First-principles data

## MnCoGe (space group P63/mmc)
PBE results
cell volume (Z = 2): 75.76 Å³

## platinum lead bismuth oxide PtPbBiO$_6$ (space group P312)
optB88-vdW results
cell volume: 128.9 Å³
number of atoms in the cell: 9

## lanthanum iron oxide LaFe$_{12}$O$_{19}$ (space group Cmcm)
r2SCAN+U results
cell volume: 1389 Å³
number of atoms in the cell: 128

## Nb6GeSb (space group Pm-3)
PBEsol results
cell volume (Z = 1): 138.6 Å³

## Sr-Sc-Hf-Pt compound SrScHfPt$_2$ (space group I-4m2)
r²SCAN results
cell volume (10 atoms): 233.3 Å³

## Hf2Au2N (space group P-3m1)
r²SCAN results
cell volume (5 atoms): 82.20 Å³

## GeSc2TiO6 (space group R3)
PET-OMAD-S+D3(BJ) (machine-learned potential) results
cell volume (hexagonal axes, Z = 3): 343.2 Å³

## h-WO$_3$ (space group P6/mmm)
PBE results
cell volume (12 atoms): 184.8 Å³

## Tl$_2$TeBr$_2$Cl$_4$ (space group I4/m)
r2SCAN+rVV10 results
cell volume: 528.8 Å³
number of formula units Z: 2

## magnesium lanthanum niobium oxide Mg$_2$LaNbO$_6$ (space group I4/m)
r²SCAN results
cell volume: 276.5 Å³
number of formula units Z: 2

## calcium magnesium germanide CaMg$_4$Ge$_3$ (space group P4/mmm)
PBEsol results
cell volume: 173.9 Å³
number of formula units Z: 1

## strontium scandium selenide SrSc$_2$Se$_4$ (space group Fd-3m)
PET-OMAD-S (machine-learned potential) results
cell volume: 1571 Å³
number of formula units Z: 8

## Cs-Pt-Bi compound CsPt$_2$Bi$_2$ (space group P6$_3$/mmc)
r²SCAN results
cell volume: 299.2 Å³
number of atoms in the cell: 10

## Co-Pd-Ni compound CoPd$_2$Ni$_5$ (space group Immm)
PBEsol results
cell volume: 187.1 Å³
number of formula units Z: 2

## Co-Sn compound Co$_3$Sn$_2$ (space group R-3m)
PBEsol results
cell volume (hexagonal axes, 30 atoms): 440.7 Å³

## Sr-Cu-Ga-Sn compound SrCu$_2$GaSn (space group Imm2)
PBEsol results
cell volume: 198.5 Å³
number of formula units Z: 2
volume per atom: 19.85 Å³